PET-MAD-S 1.6 (machine-learned potential) predicts that InAlPAs [R3m] has a cell volume (hexagonal axes) of 582.7 Å³, a number of formula units Z of 6 and a volume per atom of 24.28 Å³.
PET-OMat-S (machine-learned potential) gives VNb2Pt [P42/mmc] a cell volume (Z = 2) of 131.6 Å³ and a volume per atom of 16.45 Å³.
r2SCAN gives AgMg2GaS4 [I-42m] a cell volume of 353.8 Å³ and a number of atoms in the cell of 16.
HSEsol gives LiCd2AlS4 [I-4] a cell volume (16 atoms) of 347.5 Å³.
WC predicts that dititanium nitride [P-3m1] has a cell volume of 36.41 Å³ and a number of atoms in the cell of 3.
MS0 gives anatase-type TaNO a cell volume (12 atoms) of 157.5 Å³ and a volume per atom of 13.13 Å³.
r²SCAN+U gives perovskite neodymium manganite a cell volume of 241.6 Å³, a number of formula units Z of 4 and a volume per atom of 12.08 Å³.
r²SCAN+rVV10 gives AgPSe3 [C2/m] a cell volume of 469.4 Å³, a number of atoms in the cell of 20 and a volume per atom of 23.47 Å³.